r2SCAN+D3(BJ) run on CsH2I [Pmmn] finished: lattice parameter along the a axis = 5.448 angstrom, lattice parameter b = 5.631 angstrom, unit-cell edge length c = 7.985 angstrom, density = 3.549 g/cc, average distance from each atom to its closest neighbor = 1.962 angstrom
DFT (r2SCAN) run on SrAu2ZnAl [I-4m2] finished: hyperbolic window width = 0.00 eV, mean imaginary dielectric constant ε₂ due to interband transitions at wavelengths of 800 to 2500 nm = 31
PET-OMAD-S (machine-learned potential) run on Ca4Ag4Bi3Sb [I4mm] finished: volume per atom = 25.6 Å³ per atom
DFT (r2SCAN) run on Tl2Zn(SO4)2·6H2O [P2_1/c] finished: distance to the convex hull = 0.0 meV/atom, atomisation energy per atom = 3.80 eV atom⁻¹, density = 3.81 g/cc, formation energy E_f calculated with spin–orbit coupling (SOC) = -1.227 eV atom⁻¹
r2SCAN+rVV10 run on CaC2O4·H2O [P21/c] finished: distance to the convex hull = 36 meV/atom, atomisation energy per atom = 5.39 eV atom⁻¹, density = 2.28 g/cc; vs lab value: density = 2.22 g/cm³ (whewellite, X-ray density)
r2SCAN+rVV10 run on IrTe2 contact to monolayer GaS finished: rigid work of separation = 0.253 J/m2, vertical distance between the monolayer and the surface = 3.457 angstrom, WF of the contact = 5.114 eV, change in E_vac after adding the 2D layer = -0.329 eV
r2SCAN+rVV10 run on amorphous B44Ge36Si20 oxide (remark: a learned potential made the glass) finished: harmonic vibrational heat capacity per unit mass at 500 K = 0.827 kJ/(kg K), harmonic vibrational heat capacity per unit mass at 600 K = 0.883 kJ/(kg K)
HSE06+SOC run on LiCa2C3H [P4/mbm], n-type carriers finished: Seebeck coefficient at 600 K and a carrier concentration of 1e+18 cm⁻³ = -650 μV K⁻¹, Seebeck coefficient at 600 K and a carrier concentration of 1e+19 cm⁻³ = -452 μV K⁻¹, Seebeck coefficient at 600 K and a carrier concentration of 1e+20 cm⁻³ = -256 μV K⁻¹, Seebeck coefficient at 600 K and a carrier concentration of 1e+21 cm⁻³ = -93 μV K⁻¹
r2SCAN+rVV10 run on Tl2HfSe3 [P2_1/m] finished: mean vibrational wavenumber of the Tl sublattice = 45 cm⁻¹, mean vibrational wavenumber of the Hf sublattice = 103 cm⁻¹, mean vibrational wavenumber of the Se sublattice = 136 cm⁻¹
r2SCAN+rVV10 run on PbInS2Cl [P2_1/m] finished: d_NN(In–Cl) = 2.42 angstrom, d_NN(In–S) = 2.44 angstrom, d_NN(Pb–S) = 2.77 angstrom
DFT (r2SCAN) run on HfTi2Os3Al6 [Imm2] finished: formation energy per atom = -0.56 eV atom⁻¹
DFT (PBEsol) run on Al2SnSe [I-42d] (remark: doubtful) finished: orientationally averaged electronic relative permittivity ε_r,∞ = 13.68, polarization-averaged long-wavelength refractive index = 3.699